Calculated properties

r2SCAN+rVV10 gives trigonal W3Se2S4 (P3m1) an electron mass m* in the basal (ab) plane of 0.30 m_0. DFT-r2SCAN gives monoclinic Li2MgPuS4 (P2/m) an electron effective mass along an axis tilted 10 degrees from [10−1] of 8.7 m_0 and a me* along b of 28 m_0. r2SCAN+rVV10 gives monoclinic RbSrVS4 (P21/m) a me* along b of 1.0 m_0, an electron effective mass at 19° from the a axis of 2.7 m_0 and a me* (19° from c*) of 4.2 m_0. DFT-r2SCAN predicts that monoclinic K2AuPO4 (P21/m) has an electron effective mass along an axis tilted 11 degrees from [101] of 0.67 m_0, a me* along b of 1.1 m_0 and an electron effective mass along an axis tilted 22 degrees from [10−1] of 2.0 m_0. r2SCAN+U predicts that monoclinic NH4NaMnP2O7·3H2O (Cc) has a me* (4° from c*) of 0.50 m_0, a me* along b of 0.51 m_0 and an electron effective mass at 4° from the a axis of 0.52 m_0. r2SCAN+U predicts that orthorhombic BiMoO4 (Pnc2) has a me* along a of 0.81 m_0, an electron m* (∥ c) of 1.1 m_0 and a me* along b of 35 m_0. r2SCAN+rVV10 gives SrYAuSe3 (P21/m) a me* along b of 0.21 m_0, an electron effective mass at 5° from the a axis of 0.26 m_0 and a me* (5° from c*) of 1.2 m_0. DFT-r2SCAN predicts that BaPb3Br4F4 (P4mm) has an electron mass m* in the basal (ab) plane of 0.53 m_0 and an electron m* (∥ c) of 0.61 m_0. r2SCAN+U+rVV10 predicts that monoclinic Li2MnI5 (Cm) has a conduction-band effective mass along the bc-plane normal of 0.19 m_0, a me* along b of 3.4 m_0 and an electron m* (∥ c) of 25 m_0. DFT-r2SCAN predicts that Bi2CuScS5 (Cmc21) has a me* along a of 0.26 m_0, a me* along b of 0.39 m_0 and an electron m* (∥ c) of 0.84 m_0.